formula; symmetry; case; theory; remark; ΔE_sub [eV]
Ba2LuWO6; Fm-3m; Y substituting for Lu, 1 in 4; DFT-HSE06; -; -0.03
SnIr₂LaGe; No. 67; Pt_Ir center (5-fold site), 1/12 substitution; mBEEF; doubtful: it includes the strain energy of another functional's geometry; -0.89
Pd₅YMg₂; No. 139; Cd_Mg center, 1/8 substitution; PET-OMAD-S (machine-learned potential); -; 0.54
A15 AuTa₃; -; Pt_Ta center, 1/24 substitution; r2SCAN+rVV10; -; -0.91
NbTa₂Si₂; No. 127; Mn_Nb center, 1/6 substitution; PET-OMat-S (machine-learned potential); -; 0.78
ilmenite-type zinc metastannate; -; Mn_Sn center, 1/8 substitution; r2SCAN+rVV10; -; -0.53
AuRhV₃; No. 107; Co_Rh center, 1/5 substitution; DFT-r2SCAN; -; 1.03
BiPtSe; No. 198; Sb_Bi center, 1/8 substitution; DFT-HSE06; -; -0.26
In₃Pt₂; No. 164; Hg_In center (11-fold site), 1/18 substitution; DFT-HSE06; -; 0.75
rhombohedral CuLaO₃; -; P_Cu center, 1/8 substitution; DFT-HSE06; doubtful: the cells may differ in a second way, such as a distortion that only some of them made, so their differences needn't come from the stated change; -9.44
Al₃GaN₂As₂; No. 156; Te_As center (next to 4 Al), 1/8 substitution; vdW-DF-cx; doubtful: it includes the strain energy of another functional's geometry; 0.89
Pt₄W; No. 12; Ni_Pt center, 1/24 substitution; DFT-r2SCAN; -; 0.15
Al₂AuAgO₄; No. 187; Cd_Al center, 1/8 substitution; DFT-PBEsol; doubtful: two programs disagree under PBEsol; 6.91
MoVN₂; No. 187; Sb_V center, 1/9 substitution; DFT-PBEsol; -; 6.90
AlGa₃Cu₄O₈; No. 10; Pb_Cu center (site 1 of 2), 1/8 substitution; DFT-HSE06; doubtful: it includes the strain energy of another functional's geometry; 1.95
Pt2Cu2Al; R-3m; Fe substituting for Pt, 1 in 14; DFT-r2SCAN; -; -0.23
gamma-manganese tetraphosphide; -; Fe_Mn center (site 2 of 2), 1/8 substitution; WC; doubtful: it includes the strain energy of another functional's geometry; 0.48
Mn₃Cr₃Te₈; No. 166; Mg_Mn center (6-fold site), 1/6 substitution; r2SCAN+rVV10; -; -0.62
Rh₂MnTi₃; No. 123; Mo_Ti center (14-fold site), 1/12 substitution; DFT-HSE06; -; 1.91
L12 FePd3; Pm-3m; Mo substituting for Fe, 1 in 8; optB86b-vdW; doubtful: it includes the strain energy of another functional's geometry; 0.12
CuCo₂Ta; No. 123; Zr_Ta center, 1/8 substitution; PET-OMat-S (machine-learned potential); -; -0.35
Zn₂Cd₂S₃Se; No. 38; In_Zn center, 1/8 substitution; DFT-PBEsol; -; 1.25
Nb6RuIn; Pm-3; Cu substituting for Ru, 1 in 4; PET-OMat-S (machine-learned potential); -; 1.04
AuKSe; No. 63; Hg_Au center, 1/8 substitution; mBEEF; doubtful: it includes the strain energy of another functional's geometry; 1.23
LiNaCs₂Te₂; No. 115; I_Te center, 1/8 substitution; PET-OMAD-S (machine-learned potential); -; -0.49
CuNiRuTa; No. 47; Ti_Ta center, 1/8 substitution; MACE-MPA-0 (machine-learned potential); -; -0.52
Bi₂Ba₅P; No. 2; Se_P center, 1/4 substitution; DFT-HSE06; -; -1.46
Mo₂VTiN₄; No. 187; S_N center (next to 3 Mo and 3 V), 1/16 substitution; DFT-PBEsol; -; 1.80
TaS2; -; As substituting for S in a sheet, 1 in 24; DFT-PBEsol; doubtful; 1.77
Mo₂Ti₂S₇Te; No. 156; Bi_Ti center (3-fold site), 1/8 substitution; HSE06+D3(BJ); doubtful: it includes the strain energy of another functional's geometry; 4.67